DFT-r2SCAN predicts that orthorhombic SrPd3Si2 (Imma, no. 74) has a shear modulus of elasticity of 50.4 GPa, an elastic modulus (E) of 133 GPa, a ν of 0.32, a ρ of 7.32 g/cm3, a bulk modulus of elasticity of 120 GPa and a universal anisotropy index (5G_V/G_R + K_V/K_R − 6) of 0.14.
r²SCAN+U predicts that orthorhombic iron oxyfluoride (Pnma, no. 62) (300 K) has a 50% thermal conductivity accumulation frequency of 78 cm-1 and a 90% thermal conductivity accumulation frequency of 272 cm-1.
DFT-r2SCAN predicts that trigonal Sc2Ir3In (P-3m1, no. 164) has a C_abs/V of a small sphere in water (400–700 nm) of 18 μm²/μm³ and a C_abs/V of a small sphere in water (700–1350 nm) of 4.0 μm²/μm³.
PBE0 gives alpha-lithium iridate (C2/m, no. 12) a heat of formation of -1.44 eV/atom.
HSE06+SOC predicts that holes in triclinic ordered AgCd0.5Zn1.5GaS4 (P1, no. 1) has a maximum S²σ/τ at room temperature for abs(S) ≥ 100 μV/K of 8.9 ×10¹⁰ W/(m K² s).
r²SCAN+rVV10 gives monoclinic C6H16Br4Cu2N2 (P21/c, no. 14) an average vibrational frequency of the nitrogen atoms of 797 cm-1, an average vibrational frequency of the hydrogen atoms of 1706 cm-1, an average vibrational frequency of the copper atoms of 86 cm-1, an average vibrational frequency of the carbon atoms of 829 cm-1 and an average vibrational frequency of the bromine atoms of 97 cm-1.
DFT-r2SCAN gives orthorhombic NbGaAl (Cmcm, no. 63) a magnitude of C_Q(Ga) of 33.1 MHz, a frequency of the uppermost Ga NQR line of 17.4 MHz, an electric field gradient V_zz at Al of 0.29 ×10²¹ V/m², a quadrupole asymmetry parameter for aluminum of 0.62, a magnitude of C_Q(Al) of 1.01 MHz and a frequency of the uppermost Al NQR line of 0.285 MHz.
DFT-r2SCAN gives tetragonal CaMnCoP2 (I-4m2, no. 119) a magnetic transition temperature (MFA) of 1110 K, a Curie-Weiss temperature θ_CW of -1320 K and a bandwidth of the spin-wave dispersion of 579 meV.